Experiment gives the interface of Ge with GaAs a conduction band offset of 0.268 eV (GaAs's edge is the higher, 300 K). At the r2SCAN+rVV10 with dielectric-dependent hybrid r2SCAN band edges level, Fd-3m Ge(110) on F-43m GaAs(110) (remark: this method missed its lab check) shows a conduction-band edge of the film above that of the substrate of -0.11 eV.

According to r2SCAN+rVV10 with HSE06 band edges, rhombohedral Sb2TeSe2(0001) with an orthorhombic Cs2Se3(110) overlayer has a conduction-band edge of the film above that of the substrate of 1.32 eV.

According to r2SCAN+rVV10 with HSE06 band edges, cubic InAs(100) with a layered hexagonal MgMoN2(10-12) overlayer has a conduction-band edge of the film above that of the substrate of 1.11 eV.

In the lab, the interface of GaAs with AlAs shows a conduction band offset of 0.29 eV (AlAs's edge is the higher, 300 K). According to HSE, F-43m AlAs(110) on F-43m GaAs(110) (remark: this method missed its lab check) has a conduction-band edge of the film above that of the substrate of 0.09 eV.

According to r2SCAN+rVV10 with HSE06 band edges, P-3m1 BaMg2Bi2(10-11) on P-3m1 SrMg2Sb2(10-11) has a conduction-band edge of the film above that of the substrate of 0.03 eV.

At the r2SCAN+rVV10 with HSE06 band edges level, cubic GaSb(110) with a trigonal SrMg2Bi2(0001) overlayer shows a conduction-band edge of the film above that of the substrate of 0.06 eV.

At the r2SCAN+rVV10 level, cubic AlP(110) with a tetragonal CuGaSe2(110) overlayer (remark: this method missed its lab check) shows a conduction-band edge of the film above that of the substrate of -0.40 eV.

As measured, the interface of Ge with AlAs has a conduction band offset of 0.55 eV (AlAs's edge is the higher, 300 K). At the r2SCAN+rVV10 level, cubic AlAs(110) with a cubic Ge(110) overlayer (remark: this method missed its lab check) shows a conduction-band edge of the film above that of the substrate of -0.13 eV.